Task: estimate the PBEsol+D3(BJ) result for a substitutional Si impurity at the P site (next to 1 Al and 3 Ga) in Ga7AlN6P2 [Cm, No. 8] (1/4 substitution) (remark: doubtful: it includes the strain energy of another functional's geometry).
Answer: substitutional energy 1.8 eV

Task: estimate the DFT (r2SCAN) result for a substitutional Pb impurity at the Ta site in ditantalum silicide [I4/mcm, No. 140] (1/16 substitution).
Answer: substitutional energy 3.9 eV

Q: What does DFT (r2SCAN) give for a substitutional Ga impurity at the Hg site (site 1 of 3) in MgHg3Zn2Te6 (magnesium mercury zinc telluride) [P3m1, No. 156] (1/9 substitution) (remark: doubtful)?
A: The substitutional energy is 0.2 eV.

Q: What does PET-MAD-S 1.6 (machine-learned potential) give for Mo substituting for Zr in Mg3ZrCu4 [R-3m] (1 in 4)?
A: The substitutional energy is 1.6 eV.